Computed values

Within r²SCAN+U, RaMnF5 in No. 19 is found to have a mean Bader charge (Ra) of 1.80 e, a mean Bader charge (Mn) of 2.03 e and a mean Bader charge (F) of -0.76 e.